First-principles data

Task: estimate the HSE06 hybrid DFT result for MnSO4 (#31).
Answer: calculated least direct gap 6.36 eV

Q: What does HSE06 hybrid DFT give for Ca6VO8 (#225)?
A: The calculated least direct gap is 3.03 eV.

Task: estimate the r2SCAN meta-GGA result for K4TcO5 (#79).
Answer: calculated least direct gap 0.90 eV

Q: What does HSE06 hybrid DFT give for BaTeS3 (#62)?
A: The calculated least direct gap is 2.91 eV, the calculated band gap with spin-orbit coupling is 2.64 eV and the calculated least direct gap with spin-orbit coupling is 2.85 eV.

Task: estimate the HSE06 hybrid DFT result for Cs3FeBr5 (#140).
Answer: calculated least direct gap 3.51 eV

Q: What does r2SCAN+rVV10 give for BaAgCdCl6 (#5)?
A: The calculated least direct gap is 0.74 eV.

Q: What does HSE06 hybrid DFT give for CsAgThSe3 (#63)?
A: The calculated least direct gap is 2.84 eV, the calculated band gap with spin-orbit coupling is 2.73 eV and the calculated least direct gap with spin-orbit coupling is 2.80 eV.

Q: What does HSE06 hybrid DFT give for Au2SiTe3 (#9)?
A: The calculated least direct gap is 1.43 eV, the calculated band gap with spin-orbit coupling is 1.31 eV and the calculated least direct gap with spin-orbit coupling is 1.35 eV.

Q: What does HSE06 hybrid DFT give for Sr3Al3TaSi2O14 (P321)?
A: The calculated least direct gap is 6.46 eV, the calculated band gap with spin-orbit coupling is 6.38 eV and the calculated least direct gap with spin-orbit coupling is 6.43 eV.

Task: estimate the HSE06 hybrid DFT result for HgPdTeO6 (#163).
Answer: calculated least direct gap 2.88 eV, calculated band gap with spin-orbit coupling 2.81 eV and calculated least direct gap with spin-orbit coupling 2.83 eV

Q: What does HSE06 hybrid DFT give for Ba3WO6 (#225)?
A: The calculated least direct gap is 4.13 eV, the calculated band gap with spin-orbit coupling is 4.08 eV and the calculated least direct gap with spin-orbit coupling is 4.12 eV.

Task: estimate the PBE0 result for TbInO3 (#185) (based on the r2SCAN crystal structure) (remark: 4f levels left out).
Answer: calculated least direct gap 4.48 eV

Experiment gives B4C (R-3m) a band gap of 2.1 eV (rhombohedral, 298 K, listed as direct).
Task: estimate the LC-ωPBE result for rhombohedral B4C (based on the r2SCAN crystal structure).
Answer: calculated least direct gap 7.52 eV

Q: What does HSE06 hybrid DFT give for Sb2TeSe2 (#166)?
A: The calculated least direct gap is 0.76 eV and the calculated band gap with spin-orbit coupling is 0.51 eV.

Q: What does HSE06 hybrid DFT give for Cs2GaF5 (#123)?
A: The calculated least direct gap is 7.86 eV and the calculated band gap with spin-orbit coupling is 7.68 eV.

Task: estimate the HSE06 hybrid DFT result for Ba2PaAmO6 (R-3m).
Answer: calculated least direct gap 3.26 eV

Task: estimate the HSEsol result for Ti3GeO8 (#65).
Answer: calculated least direct gap 3.16 eV, calculated band gap with spin-orbit coupling 3.16 eV, density 4.84 g/cm³ and energy above competing phases 38 meV/atom

Q: What does HSE06 hybrid DFT give for TlAcF4 (#141)?
A: The calculated least direct gap is 5.87 eV, the calculated band gap with spin-orbit coupling is 5.58 eV and the calculated least direct gap with spin-orbit coupling is 5.70 eV.

Task: estimate the r2SCAN meta-GGA result for BaCuCrS3 (#11).
Answer: calculated least direct gap 0.70 eV

Q: What does HSE06+D3 give for ScSbO2S (#62)?
A: The calculated least direct gap is 2.43 eV and the density is 4.83 g/cm³.

Task: estimate the HSE06 hybrid DFT result for CoMnSe2 (#115).
Answer: calculated least direct gap 2.84 eV and calculated band gap with spin-orbit coupling 2.50 eV

Q: What does HSE06 hybrid DFT give for Rh2Se2BrCl (#8)?
A: The calculated least direct gap is 1.80 eV and the calculated band gap with spin-orbit coupling is 1.78 eV.

Q: What does HSE06 hybrid DFT give for CaYTa2O3N3 (#146)?
A: The calculated least direct gap is 3.26 eV, the calculated band gap with spin-orbit coupling is 3.01 eV, the density is 7.72 g/cm³ and the energy above competing phases is 54 meV/atom.

Q: What does GW (G0W0 from HSE06) give for Cd2OTe (#122)?
A: The calculated least direct gap is 0.91 eV, the quasiparticle weight at valence top is 0.76 and the quasiparticle weight at conduction bottom is 0.80.